Computed values

## SrNi2Ge2 (P4/nmm)
r2SCAN results
interband ε2 at 3 eV: 6.9
interband ε2 at 5 eV: 7.1

## Sr3PdCu (P21/m)
r2SCAN results
interband ε2 at 3 eV: 5.6
interband ε2 at 5 eV: 2.6

## BaHf3N4 (P63/mmc)
r2SCAN results
interband ε2 at 3 eV: 2.7
interband ε2 at 5 eV: 6.5

## Ca2Zn3Ga (Cm)
r2SCAN results
interband ε2 at 3 eV: 8.2
interband ε2 at 5 eV: 4.9

## Mg3Pd12Bi (P4/mmm)
r2SCAN results
interband ε2 at 0.5 eV: 96
interband ε2 at 0.75 eV: 62
interband ε2 at 1 eV: 40
interband ε2 at 1.25 eV: 33
interband ε2 at 1.5 eV: 28
interband ε2 at 2 eV: 23

## La6ScSe8 (Fm-3m)
r²SCAN+rVV10 results
interband ε2 at 3 eV: 1.1
interband ε2 at 5 eV: 6.5

## Sc2Cu5Al5 (Pmmm)
r2SCAN results
interband ε2 at 0.5 eV: 38
interband ε2 at 0.75 eV: 20
interband ε2 at 1 eV: 19
interband ε2 at 1.25 eV: 19
interband ε2 at 1.5 eV: 20
interband ε2 at 2 eV: 20

## Au4Zn5 (C2/m)
r2SCAN results
interband ε2 at 3 eV: 8.2
interband ε2 at 5 eV: 4.1

## TiTa2Nb2B6 (Cmmm)
r2SCAN results
interband ε2 at 0.5 eV: 61
interband ε2 at 0.75 eV: 45
interband ε2 at 1 eV: 37
interband ε2 at 1.25 eV: 32
interband ε2 at 1.5 eV: 26
interband ε2 at 2 eV: 19

## La3PTe2 (P-3m1)
r²SCAN+rVV10 results
interband ε2 at 0.5 eV: 18
interband ε2 at 0.75 eV: 4.2
interband ε2 at 1 eV: 2.0
interband ε2 at 1.25 eV: 1.4
interband ε2 at 1.5 eV: 1.8
interband ε2 at 2 eV: 1.9

## SrScPt2Ga (I-4m2)
r2SCAN results
interband ε2 at 3 eV: 11
interband ε2 at 5 eV: 7.4

## MnFe2Rh3 (P4/mmm)
r2SCAN results
interband ε2 at 3 eV: 21
interband ε2 at 5 eV: 7.5

## Sr2Ga3Al5 (Ibam)
r2SCAN results
interband ε2 at 3 eV: 21
interband ε2 at 5 eV: 4.3

## MnFeNiAl (F-43m)
r2SCAN results
interband ε2 at 0.5 eV: 80
interband ε2 at 0.75 eV: 38
interband ε2 at 1 eV: 19
interband ε2 at 1.25 eV: 19
interband ε2 at 1.5 eV: 25
interband ε2 at 2 eV: 23

## Sc3Ni4Zn4 (Immm)
r2SCAN results
interband ε2 at 3 eV: 10
interband ε2 at 5 eV: 5.6

## Ag8In2Sn (C2/m)
r2SCAN results
interband ε2 at 3 eV: 7.6
interband ε2 at 5 eV: 3.7